| Crystal | Symmetry | Case | Functional | Remark | Result |
|---|---|---|---|---|---|
| Ba3W2O9 | R-3c | Ta on W's site | r2SCAN with HSE06 band edges | - | zero-phonon energy for electron capture at a centre of charge 0 3.76 eV; reorganization energy for electron capture by the q = 0 defect 1.31 eV; ⟨ħω⟩ (e⁻ capture, initial q = 0) 52 meV; lower limit on the Huang–Rhys factor for electron capture by a center of charge 0 25.1; classical barrier height Eb for radiationless electron capture at defect charge 0 1.15 eV; peak photon energy emitted if electron capture by the 0 charge state is radiative 2.46 eV |
| Rb4Mg3H10 | Cmce | Er on Mg's site, site 8f at 0 0.12 0.84 | r2SCAN with HSE06 band edges | - | 0–0 transition energy for hole capture starting from charge state 0 2.99 eV; structural relaxation energy after a defect of charge 0 captures a hole 0.78 eV; mean phonon energy Eph for capture of a hole by the 0 charge state 95 meV; classical activation barrier to radiationless hole capture at a centre of charge 0 1.58 eV; free-to-bound emission peak (radiative hole capture, initial q = 0) 2.22 eV; FWHM at 300 K of the luminescence from hole capture by a centre of charge 0 0.66 eV |
| indium monosulfide | R3m, No. 160 | fluorine on the sulfur site, site 3a at 0 0 0.29 | r2SCAN+rVV10 with HSE06 band edges | further charges may be stable | 0–0 transition energy for hole capture starting from charge state -1 1.11 eV; structural relaxation energy after a defect of charge -1 captures a hole 0.40 eV; mean phonon energy Eph for capture of a hole by the -1 charge state 24 meV; Huang–Rhys factor (lower bound) for hole capture in the -1 charge state 16.8; classical activation barrier to radiationless hole capture at a centre of charge -1 0.32 eV; free-to-bound emission peak (radiative hole capture, initial q = -1) 0.72 eV |
| Sr2ScGaS5 | Cmc21 | F on S's site, site 4a at 0 0.35 0.68 | r2SCAN with HSE06 band edges | further charges may be stable | 0–0 transition energy for hole capture starting from charge state 0 2.64 eV |
| Ba₂ZnMoO₆ | Fm-3m, No. 225 | europium on the barium site | r2SCAN with HSE06 band edges | further charges may be stable | 0–0 transition energy for hole capture starting from charge state 0 2.13 eV; structural relaxation energy after a defect of charge 0 captures a hole 0.53 eV; free-to-bound emission peak (radiative hole capture, initial q = 0) 1.59 eV |
| Ag₂InBS₄ | I-4, No. 82 | fluorine on the sulfur site | r2SCAN with HSE06 band edges | - | zero-phonon energy for electron capture at a centre of charge 0 1.17 eV; reorganization energy for electron capture by the q = 0 defect 0.93 eV; ⟨ħω⟩ (e⁻ capture, initial q = 0) 21 meV; lower limit on the Huang–Rhys factor for electron capture by a center of charge 0 43.3; classical barrier height Eb for radiationless electron capture at defect charge 0 0.02 eV |
| zirconium molybdate | C2/m, No. 12 | nitrogen on the oxygen site, site 4i at 0.39 0 0.63 | r2SCAN+rVV10 with HSE06 band edges | further charges may be stable | zero-phonon energy for electron capture at a centre of charge 0 2.34 eV; reorganization energy for electron capture by the q = 0 defect 1.13 eV; ⟨ħω⟩ (e⁻ capture, initial q = 0) 88 meV; lower limit on the Huang–Rhys factor for electron capture by a center of charge 0 12.9; classical barrier height Eb for radiationless electron capture at defect charge 0 0.32 eV; peak photon energy emitted if electron capture by the 0 charge state is radiative 1.21 eV |
| ordered PbZr₀.₂Ti₀.₈O₃ | Cmm2, No. 35 | zirconium vacancy defect | r2SCAN with HSE06 band edges | further charges may be stable | zero-phonon energy for electron capture at a centre of charge 0 2.27 eV; reorganization energy for electron capture by the q = 0 defect 1.03 eV; ⟨ħω⟩ (e⁻ capture, initial q = 0) 115 meV; classical barrier height Eb for radiationless electron capture at defect charge 0 0.38 eV; peak photon energy emitted if electron capture by the 0 charge state is radiative 1.24 eV; emission linewidth at 300 K for electron capture by the 0 charge state 0.82 eV |
| monoclinic fergusonite lutetium niobate | - | lutetium vacancy defect | r2SCAN with HSE06 band edges | further charges may be stable | zero-phonon energy for electron capture at a centre of charge 0 3.93 eV; reorganization energy for electron capture by the q = 0 defect 1.52 eV; ⟨ħω⟩ (e⁻ capture, initial q = 0) 69 meV; lower limit on the Huang–Rhys factor for electron capture by a center of charge 0 22.0; classical barrier height Eb for radiationless electron capture at defect charge 0 0.96 eV; peak photon energy emitted if electron capture by the 0 charge state is radiative 2.41 eV |
| Li₇TaO₆ | R3, No. 146 | nickel on the lithium site, site 9b at 0.02 0.73 0.56 | r2SCAN with HSE06 band edges | - | 0–0 transition energy for hole capture starting from charge state 0 3.26 eV; structural relaxation energy after a defect of charge 0 captures a hole 1.67 eV; mean phonon energy Eph for capture of a hole by the 0 charge state 50 meV; Huang–Rhys factor (lower bound) for hole capture in the 0 charge state 33.4; classical activation barrier to radiationless hole capture at a centre of charge 0 0.38 eV; free-to-bound emission peak (radiative hole capture, initial q = 0) 1.59 eV |
| rock-salt CaO | Fm-3m | Ce on Ca's site | r2SCAN with HSE06 band edges | further charges may be stable | 0–0 transition energy for hole capture starting from charge state +1 2.78 eV; structural relaxation energy after a defect of charge +1 captures a hole 0.89 eV; mean phonon energy Eph for capture of a hole by the +1 charge state 63 meV; Huang–Rhys factor (lower bound) for hole capture in the +1 charge state 14.0; classical activation barrier to radiationless hole capture at a centre of charge +1 1.01 eV; free-to-bound emission peak (radiative hole capture, initial q = +1) 1.89 eV |
| tin(II) oxide carbodiimide | Pccn, No. 56 | antisite tin on the nitrogen sublattice | r2SCAN with HSE06 band edges | - | 0–0 transition energy for hole capture starting from charge state -1 1.10 eV; structural relaxation energy after a defect of charge -1 captures a hole 0.40 eV; mean phonon energy Eph for capture of a hole by the -1 charge state 55 meV; classical activation barrier to radiationless hole capture at a centre of charge -1 0.31 eV; free-to-bound emission peak (radiative hole capture, initial q = -1) 0.71 eV; FWHM at 300 K of the luminescence from hole capture by a centre of charge -1 0.39 eV |
| double perovskite Sr₂InTaO₆ | - | antisite tantalum on the indium sublattice | r2SCAN with HSE06 band edges | further charges may be stable | 0–0 transition energy for hole capture starting from charge state +1 4.79 eV; structural relaxation energy after a defect of charge +1 captures a hole 0.82 eV; mean phonon energy Eph for capture of a hole by the +1 charge state 84 meV; Huang–Rhys factor (lower bound) for hole capture in the +1 charge state 9.8; classical activation barrier to radiationless hole capture at a centre of charge +1 4.80 eV; free-to-bound emission peak (radiative hole capture, initial q = +1) 3.97 eV |
| Tb₃CuSiSe₇ | P6₃, No. 173 | antisite copper on the terbium sublattice | r2SCAN with HSE06 band edges | - | zero-phonon energy for electron capture at a centre of charge -1 1.31 eV; reorganization energy for electron capture by the q = -1 defect 0.29 eV; emission linewidth at 300 K for electron capture by the -1 charge state 0.30 eV |
| LaCuSe₂ | P2₁/c, No. 14 | interstitial hydrogen | r2SCAN with HSE06 band edges | - | zero-phonon energy for electron capture at a centre of charge 0 0.98 eV; reorganization energy for electron capture by the q = 0 defect 0.27 eV; ⟨ħω⟩ (e⁻ capture, initial q = 0) 51 meV; classical barrier height Eb for radiationless electron capture at defect charge 0 0.47 eV; peak photon energy emitted if electron capture by the 0 charge state is radiative 0.71 eV; emission linewidth at 300 K for electron capture by the 0 charge state 0.32 eV |
| lanthanum copper oxysulfide | P4/nmm, No. 129 | oxygen vacancy defect | r2SCAN with HSE06 band edges | further charges may be stable | zero-phonon energy for electron capture at a centre of charge +2 1.58 eV; reorganization energy for electron capture by the q = +2 defect 0.61 eV; ⟨ħω⟩ (e⁻ capture, initial q = +2) 34 meV; lower limit on the Huang–Rhys factor for electron capture by a center of charge +2 17.8; classical barrier height Eb for radiationless electron capture at defect charge +2 0.38 eV; peak photon energy emitted if electron capture by the +2 charge state is radiative 0.97 eV |
| aluminium vanadate | P-1, No. 2 | silicon on the aluminum site, site 2i at 0.46 0.38 0.71 | r2SCAN with HSE06 band edges | further charges may be stable | 0–0 transition energy for hole capture starting from charge state 0 3.58 eV |
| C₂₀H₁₄O₂ | P-1, No. 2 | carbon vacancy defect, site 2i at 0.25 0.27 0.47 | r2SCAN+rVV10 with HSE06 band edges | - | zero-phonon energy for electron capture at a centre of charge +1 3.32 eV; reorganization energy for electron capture by the q = +1 defect 0.15 eV; ⟨ħω⟩ (e⁻ capture, initial q = +1) 111 meV; lower limit on the Huang–Rhys factor for electron capture by a center of charge +1 1.4; classical barrier height Eb for radiationless electron capture at defect charge +1 16.68 eV; peak photon energy emitted if electron capture by the +1 charge state is radiative 3.17 eV |
| bixbyite indium(III) oxide | - | nitrogen on the oxygen site | HSE06 | - | 0–0 transition energy for hole capture starting from charge state -1 1.93 eV; structural relaxation energy after a defect of charge -1 captures a hole 0.90 eV; mean phonon energy Eph for capture of a hole by the -1 charge state 47 meV; Huang–Rhys factor (lower bound) for hole capture in the -1 charge state 19.2; classical activation barrier to radiationless hole capture at a centre of charge -1 0.29 eV; free-to-bound emission peak (radiative hole capture, initial q = -1) 1.03 eV |
| alpha-CaAlF5 | C2/c | F vacancy, site 8f at 0.22 0.02 0.61 | r2SCAN with HSE06 band edges | - | 0–0 transition energy for hole capture starting from charge state 0 7.13 eV; structural relaxation energy after a defect of charge 0 captures a hole 2.55 eV; mean phonon energy Eph for capture of a hole by the 0 charge state 53 meV; Huang–Rhys factor (lower bound) for hole capture in the 0 charge state 48.7; classical activation barrier to radiationless hole capture at a centre of charge 0 2.05 eV; free-to-bound emission peak (radiative hole capture, initial q = 0) 4.57 eV |
| BaMgO₂ | Cmcm, No. 63 | antisite barium on the magnesium sublattice | r2SCAN with HSE06 band edges | - | zero-phonon energy for electron capture at a centre of charge +1 3.45 eV; reorganization energy for electron capture by the q = +1 defect 0.85 eV; ⟨ħω⟩ (e⁻ capture, initial q = +1) 48 meV; lower limit on the Huang–Rhys factor for electron capture by a center of charge +1 17.5; classical barrier height Eb for radiationless electron capture at defect charge +1 2.00 eV; peak photon energy emitted if electron capture by the +1 charge state is radiative 2.60 eV |
| anatase titania | - | interstitial gold | r2SCAN with HSE06 band edges | further charges may be stable | 0–0 transition energy for hole capture starting from charge state +1 2.26 eV; structural relaxation energy after a defect of charge +1 captures a hole 1.07 eV; mean phonon energy Eph for capture of a hole by the +1 charge state 51 meV; Huang–Rhys factor (lower bound) for hole capture in the +1 charge state 20.9; free-to-bound emission peak (radiative hole capture, initial q = +1) 1.19 eV |
| orthorhombic lanthanum tantalate | - | europium on the lanthanum site | HSE06 | The perfect crystal gains by a distortion that a defect or a carrier set off in another calculation, so it is probably unstable at 0 K, and these numbers are for the undistorted form | 0–0 transition energy for hole capture starting from charge state -1 3.72 eV; structural relaxation energy after a defect of charge -1 captures a hole 1.11 eV; mean phonon energy Eph for capture of a hole by the -1 charge state 54 meV; Huang–Rhys factor (lower bound) for hole capture in the -1 charge state 20.5; classical activation barrier to radiationless hole capture at a centre of charge -1 1.52 eV; free-to-bound emission peak (radiative hole capture, initial q = -1) 2.60 eV |
| Al8SbAs7 | F-43m | As vacancy, site 24g at 0.5 0.25 0.25 | r2SCAN with HSE06 band edges | - | 0–0 transition energy for hole capture starting from charge state 0 1.06 eV; structural relaxation energy after a defect of charge 0 captures a hole 0.37 eV; mean phonon energy Eph for capture of a hole by the 0 charge state 23 meV; Huang–Rhys factor (lower bound) for hole capture in the 0 charge state 16.3; classical activation barrier to radiationless hole capture at a centre of charge 0 0.32 eV; free-to-bound emission peak (radiative hole capture, initial q = 0) 0.69 eV |